Computed values

[r2SCAN meta-GGA] (0 0 1)-oriented monoclinic dicopper tin trisulfide surface, outermost layer 2 S, subsurface S and, on the other side, outermost layer 2 Cu, subsurface Sn: surface energy averaged over both terminations = 0.33 J/m^2, mean surface stress (f_xx + f_yy)/2 (tension positive) = 0.6 N/m
[r2SCAN meta-GGA] (0 1 0)-oriented orthorhombic Sr₄Ca₃Sn₃N₂ surface (space group Cmmm), outermost layer N, subsurface SrCa and, on the other side, outermost layer Sr, subsurface Sn: surface energy averaged over both terminations = 0.63 J/m^2, mean surface stress (f_xx + f_yy)/2 (tension positive) = 1.0 N/m